Computed values

With DFT-r2SCAN, we obtain for Pt₅Pd₆Mg [Cmmm, orthorhombic] an energy above hull of 31 meV/atom, a cohesive energy of 4.76 eV/atom, a states at Fermi level of 1.22 per eV per atom, an unenhanced Sommerfeld coefficient of 34.4 mJ/(mol K²), a density of 15.04 g/cm³ and a formation energy with spin-orbit coupling of -0.203 eV/atom.